[r2SCAN] Sr2PdPt4Si3 (space group P-4m2) (remark: metallic, and in good metals electrons carry most of the heat): Pugh's ratio B/G = 7.34, P-wave velocity V_P = 3.86 km/s, shear sound velocity = 1.31 km/s, average speed of sound = 1.49 km/s, characteristic Debye temperature Θ = 167 K, minimum phonon thermal conductivity = 0.51 W/mK